Within r2SCAN+U, Ba5Mn3As2F10 in P4mm is found to have a cell volume V (20 atoms) of 379.8 Å³.

SrHg2P2 in P-3m1 was studied in PET-MAD-S 1.6 (machine-learned potential), where its volume of the unit cell (Z = 1) equals 121.6 Å³.

K2Na2H4Se3S in Cm was studied in PBE, where its unit cell volume (24 atoms) equals 578.3 Å³.

Within r2SCAN, TlAlO2 in R32 is found to have a conventional cell volume (hexagonal axes) of 356.4 Å³, a number of formula units Z of 6 and a volume per atom of 14.85 Å³.

Within revTPSS, monoclinic Fe4Al13 is found to have a unit cell volume (102 atoms) of 1430 Å³.

Ta3Sb4 in I4/mmm was studied in PBEsol, where its unit cell volume equals 284.9 Å³ and its number of formula units Z equals 2.

Within SevenNet-0 (machine-learned potential), LaYCN2O2 in P3m1 is found to have a unit-cell volume of 108.8 Å³ and a number of formula units Z of 1.

Within r2SCAN+U, monoclinic lithium manganese(III) oxide in C2/m is found to have a cell volume (8 atoms) of 73.84 Å³.

dicalcium ferrite in Pnma was studied in LAK, where its cell volume (Z = 4) equals 454.7 Å³.

Within r2SCAN, Sr2FeO4 in I4/mmm is found to have a unit cell volume of 182.6 Å³ and a number of atoms in the cell of 14.

In7Ga in Cmmm was studied in PBE, where its volume of the conventional unit cell equals 423.0 Å³ and its number of formula units Z equals 2.

orthorhombic barium carbonate in Pnma was studied in PBEsol, where its cell volume equals 297.6 Å³ and its number of formula units Z equals 4.

Within r2SCAN, Li3SbO3 in R3m is found to have a cell volume (hexagonal axes, Z = 3) of 241.3 Å³.

Within r2SCAN+rVV10, Pt3Au in Pm-3m is found to have a unit cell volume (Z = 1) of 62.36 Å³ and a volume per atom of 15.59 Å³.

Within LDA, Ca2Ag3La in P4/mmm is found to have a unit cell volume of 143.5 Å³ and a number of atoms in the cell of 6.

Within PET-OMat-S (machine-learned potential), Li2Mg2SbAs in P4mm is found to have a unit cell volume (6 atoms) of 134.7 Å³.

matlockite-type bismuth oxide iodide was studied in HSE06+D3, where its conventional cell volume (Z = 2) equals 139.3 Å³ and its volume per atom equals 23.21 Å³.

zirconium orthosilicate in F-43m was studied in MACE-MPA-0+D3(BJ) (machine-learned potential), where its volume of the unit cell equals 575.5 Å³ and its number of atoms in the cell equals 24.

Na2AgAsSeS3 in Cm was studied in MACE-MPA-0 (machine-learned potential), where its unit cell volume equals 402.3 Å³ and its number of atoms in the cell equals 16.

Mg5TaO6 in C2/m was studied in MACE-MPA-0 (machine-learned potential), where its volume of the unit cell (Z = 2) equals 242.7 Å³ and its volume per atom equals 10.11 Å³.

Within PBEsol, Fe3CoPtNi5 in Pm is found to have a unit cell volume (Z = 1) of 112.4 Å³.

Within r2SCAN+rVV10, Y2MnO2I4 in P-4m2 is found to have a cell volume of 249.7 Å³ and a number of formula units Z of 1.

zinc-blende gallium(III) arsenide in F-43m was studied in PBE, where its volume of the unit cell equals 192.1 Å³ and its number of formula units Z equals 4.

Within SevenNet-0 (machine-learned potential), Cr2Zr2C3Si in P3m1 is found to have a volume of the unit cell (Z = 2) of 193.3 Å³ and a volume per atom of 12.08 Å³.

InGaTe3 in Cc was studied in r2SCAN, where its volume of the conventional unit cell equals 693.2 Å³ and its number of atoms in the cell equals 20.

gallium(III) nitride in P63/mmc was studied in rev-vdW-DF2, where its volume of the unit cell equals 63.27 Å³ and its number of atoms in the cell equals 4.

GaSiO3 in P-31m was studied in PBEsol, where its unit cell volume (Z = 2) equals 115.0 Å³.

Mg7Be16N15 in C2/m was studied in SCAN, where its cell volume (152 atoms) equals 1145 Å³ and its volume per atom equals 7.530 Å³.

Within PBEsol+D3(BJ), CuSi2P3 in Imm2 is found to have a unit cell volume (Z = 2) of 207.8 Å³.

Mn2Fe3Co2 in Cm was studied in MEAM (force field), where its volume of the conventional unit cell (14 atoms) equals 163.7 Å³.

C10H16MnO9S in P21 was studied in r2SCAN+rVV10, where its conventional cell volume (74 atoms) equals 667.5 Å³.

Within r2SCAN, LaUW2B8 in Amm2 (remark: doubtful) is found to have a volume of the conventional unit cell (Z = 2) of 266.3 Å³.